{"compound": "Y2SbTe", "space_group": "C2/m", "method": "HISS", "unit cell volume (Z = 2) [Å³]": 234.9, "volume per atom [Å³]": 29.36}
{"compound": "Hg2NbVO6", "space_group": "P1", "method": "optB88-vdW", "unit cell volume [Å³]": 146.8, "number of atoms in the cell": 10}
{"compound": "RbAuInCl6", "space_group": "C2", "method": "r²SCAN+rVV10", "unit cell volume (Z = 2) [Å³]": 542.0, "volume per atom [Å³]": 30.11}
{"compound": "TlRa2SbO6", "space_group": "Fm-3m", "method": "DFT (r2SCAN)", "unit cell volume [Å³]": 618.0, "number of atoms in the cell": 40}
{"compound": "Pb2SnNbO6", "space_group": "P4/mmm", "method": "MACE-MPA-0 (machine-learned potential)", "unit cell volume [Å³]": 140.1, "number of formula units Z": 1}
{"compound": "CaSnN2", "space_group": "Pna21", "method": "r²SCAN+rVV10", "unit cell volume [Å³]": 261.1, "number of atoms in the cell": 16}
{"compound": "Rb3NaO", "space_group": "Pm-3m", "method": "DFT (r2SCAN)", "unit cell volume (Z = 1) [Å³]": 199.3}
{"compound": "Sr3In4Ga2", "space_group": "C2/m", "method": "DFT (PBEsol)", "unit cell volume [Å³]": 498.3, "number of atoms in the cell": 18}
{"compound": "Pb2ZrHfO6", "space_group": "P4mm", "method": "DFT (PBE)", "unit cell volume (10 atoms) [Å³]": 147.8}
{"compound": "Ti2GeSi", "space_group": "Pmma", "method": "r²SCAN+rVV10", "unit cell volume [Å³]": 138.8, "number of formula units Z": 2}
{"compound": "Ba5Si", "space_group": "P4/mmm", "method": "DFT (PBEsol)", "unit cell volume [Å³]": 286.6, "number of atoms in the cell": 6}
{"compound": "MgSiP2", "space_group": "Pna21", "method": "DFT (PBEsol)", "unit cell volume [Å³]": 333.4, "number of atoms in the cell": 16, "volume per atom [Å³]": 20.84}
{"compound": "NaLiTi2Ir2Sn2", "space_group": "P-4m2", "method": "MACE-MPA-0 (machine-learned potential)", "unit cell volume [Å³]": 130.2, "number of formula units Z": 1, "volume per atom [Å³]": 16.28}
{"compound": "MgGaSiN3", "space_group": "Cc", "method": "SevenNet-l3i5 (machine-learned potential)", "unit cell volume [Å³]": 267.4, "number of atoms in the cell": 24}
{"compound": "HgZnTe2", "space_group": "Pmn21", "method": "r²SCAN+rVV10", "unit cell volume [Å³]": 249.5, "number of formula units Z": 2}
{"compound": "CaHgGa", "space_group": "P-6m2", "method": "DFT (r2SCAN)", "unit cell volume [Å³]": 69.51, "number of formula units Z": 1}
{"compound": "Cs2SnO2", "space_group": "P-1", "method": "r²SCAN+rVV10", "unit cell volume [Å³]": 273.2, "number of atoms in the cell": 10, "volume per atom [Å³]": 27.32}
{"compound": "RbAgTe", "space_group": "P-1", "method": "r²SCAN+rVV10", "unit cell volume (Z = 6) [Å³]": 634.5, "volume per atom [Å³]": 35.25}
{"compound": "Nd2MgNiO6", "space_group": "P21/c", "method": "DFT (r2SCAN)", "unit cell volume (Z = 2) [Å³]": 223.2}
{"compound": "B31 NiSi", "method": "MACE-MPA-0 (machine-learned potential)", "unit cell volume (8 atoms) [Å³]": 96.62, "volume per atom [Å³]": 12.08}
{"compound": "PbGe3", "space_group": "P-4m2", "method": "DFT (r2SCAN)", "unit cell volume (4 atoms) [Å³]": 108.5}
{"compound": "TaNi2Pt", "space_group": "I4/mmm", "method": "DFT (r2SCAN)", "unit cell volume [Å³]": 106.3, "number of atoms in the cell": 8}
{"compound": "ZrNb4VN6", "space_group": "P3m1", "method": "DFT (PBEsol)", "unit cell volume (12 atoms) [Å³]": 124.3, "volume per atom [Å³]": 10.36}
{"compound": "Ti3WRh2", "space_group": "P4/mmm", "method": "DFT (r2SCAN)", "unit cell volume (Z = 1) [Å³]": 90.66, "volume per atom [Å³]": 15.11}
{"compound": "CuF3", "space_group": "Im-3", "method": "DFT (r2SCAN)", "unit cell volume [Å³]": 373.4, "number of atoms in the cell": 32}
{"compound": "K2PaI8", "space_group": "C2/m", "method": "r²SCAN+rVV10", "unit cell volume [Å³]": 1085, "number of atoms in the cell": 22}
{"compound": "TlNiGaF6", "space_group": "P312", "method": "CHGNet 0.3.0 (machine-learned potential)", "unit cell volume [Å³]": 149.6, "number of atoms in the cell": 9, "volume per atom [Å³]": 16.62}
{"compound": "orthorhombic CsMnO4", "space_group": "Pnma", "method": "hybrid DFT (HSE06)", "unit cell volume (24 atoms) [Å³]": 489.4}
{"compound": "InGa5As3Sb3", "space_group": "Cm", "method": "SevenNet-l3i5 (machine-learned potential)", "unit cell volume (Z = 2) [Å³]": 660.0}
{"compound": "As2S7", "space_group": "P-1", "method": "r²SCAN+D3(BJ)", "unit cell volume (Z = 2) [Å³]": 438.0}
{"compound": "CaZnMo2O8", "space_group": "I-4", "method": "DFT (PBEsol)", "unit cell volume (Z = 2) [Å³]": 280.6}
{"compound": "ordered Al0.4Sc0.6N", "space_group": "Immm", "method": "DFT (PBEsol)", "unit cell volume [Å³]": 201.9, "number of atoms in the cell": 20}